Calculated properties

1. SrBe2As2 (space group P-3m1): r2SCAN meta-GGA net spin moment 0.00 μB per atom
2. ordered Hg0.5Zn0.5O (space group No. 166), electrons: r2SCAN+SOC (remark: The undoped crystal's own electrons and holes change the coefficient by 10 μV/K or more up to 10¹⁸ per cm³ at 900 K, and the second set's often at heavier doping and lower temperature too. Those values hang on the gap, and on giving electrons and holes the same relaxation time. r2SCAN usually makes a gap too narrow. HSE06 gives these bands a gap of 2.28 eV) highest power factor normalised by the relaxation time at room temperature with a Seebeck coefficient of magnitude no less than 100 microvolts per K 2.8 ×10¹⁰ W/(m K² s), highest power factor normalised by the relaxation time at 600 K with a Seebeck coefficient of magnitude no less than 100 microvolts per K 8.2 ×10¹⁰ W/(m K² s)